formula & space group & method & principal EFG component V$_{zz}$ at the Pd site [×10²¹ V/m²] & EFG asymmetry (Pd) & unsigned quadrupole coupling constant (QCC) of Pd [MHz] & highest Pd NQR frequency [MHz] \\
\hline
Pd$_2$Au$_5$Zn$_5$ & #12 & r²SCAN & -1.93 & 0.56 & 30.8 & 8.76 \\